Simulation summary

Cd₄Te₃Se (R3m), tellurium-on-cadmium antisite defect, Wyckoff site 3a, x = 0, y = 0, z = 0.74; r2SCAN+rVV10 with HSE06 band edges; N_unpaired (q = +2): 0.00; N_unpaired (q = +1): 1; N_unpaired (q = 0): 0.00; N_unpaired (q = -1): 1; N_unpaired (q = -2): 0.00
GaSr₃N₃ (P6₃/m), at T = 600 K; r²SCAN; percentage ratio of third-order to harmonic forces under classical thermal sampling: 26; percentage of the inverse lifetime of heat-carrying phonons due to four-phonon collisions: 9; percentage contribution of tunneling to thermal conductivity: 12
Ag2ZrSe2S (C2/m); r²SCAN; energy above the convex hull: 61 meV/atom; cohesion energy: 4.09 eV/atom; theoretical density: 5.85 g/cm3
In₄Au₃Ba₂Ge (P4̄m2); r²SCAN; theoretical density: 8.79 g/cm3
KRbH₂Cl₄ (I422); rSCAN; volume: 24 Å3/atom
C₈H₁₂O₂S (P2₁); r2SCAN with spin–orbit coupling; valence-band spin splitting Δv: 0.00 meV; energy separation of the spin-split conduction bands: 0.00 meV
Ru₂ZrSi (Fm3̄m), at a pressure of 1.5 GPa; PBEsol; volume: 14 Å3/atom
Pt₅Mn(010) surface (C2/m), terminated by MnPt over 2 Pt; r²SCAN; work function Φ: 4.4 eV